formula, method, result
Hf3Al3C5 (0001) (P6_3/mmc) on top of Y2SiO5 (20-1) (C2/c), r²SCAN+rVV10, shortest interatomic distance across the interface 1.77 Å; interface dipole Δ 0.266 eV
FePd (100) (P4/mmm) on top of PtO2 (100) (Pnnm), r²SCAN+rVV10, shortest interatomic distance across the interface 1.92 Å; interface dipole Δ -3.16 eV
Co (111) (Fm-3m) on top of SrIn2P2 (0001) (P6_3/mmc), r²SCAN+rVV10, shortest interatomic distance across the interface 2.75 Å; interface dipole Δ 0.713 eV
TmAu (110) (Pm-3m) on top of MgSb2O6 (001) (P4_2/mnm), r²SCAN+rVV10, shortest interatomic distance across the interface 2.02 Å; interface dipole Δ -1.62 eV
"Au (111) (Fm-3m) on top of Ca2Si (001) (Pnma), coincidence cell 4", r²SCAN+rVV10, shortest interatomic distance across the interface 2.44 Å; interface dipole Δ 2.58 eV
Ti2AlC (0001) (P6_3/mmc) on top of In4Te3 (010) (Pnnm), r²SCAN+rVV10, shortest interatomic distance across the interface 2.65 Å; interface dipole Δ 0.0877 eV
PtSe2 (0001) (P-3m1) on top of La2O2S (01-11) (P-3m1), r²SCAN+rVV10, shortest interatomic distance across the interface 2.94 Å; interface dipole Δ 0.559 eV
TaB2 (10-11) (P6/mmm) on top of CrSi2 (10-10) (P6_222), r²SCAN+rVV10, shortest interatomic distance across the interface 2.06 Å
"SiC (100) (F-43m) on top of Si (100) (Fd-3m), coincidence cell 2", r²SCAN+rVV10, shortest interatomic distance across the interface 1.84 Å
Pcca BiGaO3(100) on P41212 SiO2(001), r²SCAN+rVV10, shortest interatomic distance across the interface 1.62 Å
Ti3Al (0001) (P6_3/mmc) on top of InGaP2 (100) (P-4m2) [zincblende (110)], r²SCAN+rVV10, shortest interatomic distance across the interface 2.32 Å; interface dipole Δ -0.27 eV
"CuInTe2 (001) (I-42d) on top of CdSe (100) (F-43m), coincidence cell 2", r²SCAN+rVV10, shortest interatomic distance across the interface 2.41 Å
Ta2B (101) (I4/mcm) on top of ScAlN2 (100) (Pmc2_1) [wurtzite (11-20)], r²SCAN+rVV10, shortest interatomic distance across the interface 1.96 Å; interface dipole Δ -0.67 eV
P-3m1 Sc2C(0001) on P4/nmm BaZrN2(001), r²SCAN+rVV10, shortest interatomic distance across the interface 4.33 Å; interface dipole Δ 1.80 eV
P4/mbm Hf3Si2(110) on Pbcm PbO(100), r²SCAN+rVV10, shortest interatomic distance across the interface 1.91 Å; interface dipole Δ 0.75 eV
MnPd (001) (P4/mmm) on top of InGaP2 (001) (P-4m2) [zincblende (100)], r²SCAN+rVV10, shortest interatomic distance across the interface 2.42 Å; interface dipole Δ -0.52 eV